ordered Ba0.5Sr0.5Co2P4 in P4/mmm by optB86b-vdW → conventional cell volume (14 atoms) 236.6 Å³